Simulation summary

DFT-r2SCAN gives Ta$_{3}$W (P4/mmm) a volume of the unit cell (Z = 1) of 69.56 Å³.